| Crystal | Space group | Method | Result |
|---|---|---|---|
| GeS2 | P42/nmc | r²SCAN | conventional cell volume 139.7 Å³; number of formula units Z 2 |
| NaLiP2F12 | R-3m | PET-MAD-S 1.6 (machine-learned potential) | conventional cell volume (hexagonal axes, 48 atoms) 635.5 Å³ |
| Th2Cu4GaSi3 | P-4m2 | r²SCAN | conventional cell volume 167.7 Å³; number of atoms in the cell 10 |
| GeSn2N4 | Pm | GGA-PBE | conventional cell volume 215.6 Å³; number of formula units Z 2 |